Calculated properties

In4 Os2 Sc5 [Pbam, No. 55]
functional: r2SCAN+rVV10
cell volume V (22 atoms): 447.3 Å³

Hf3BN [R-3m]
functional: DFT (r2SCAN)
unit cell volume (hexagonal axes, Z = 6): 436.2 Å³

Al2 Br8 K1 Rb1 [Cmmm, No. 65]
functional: SevenNet-0 (machine-learned potential)
cell volume V: 809.7 Å³
number of formula units Z: 2

Ag3 O4 V1 [Imm2, No. 44]
functional: PET-OMat-S (machine-learned potential)
remark: doubtful: it relaxed to a cell whose proportions differ from the given one's by over 8%
unit cell volume (16 atoms): 251.6 Å³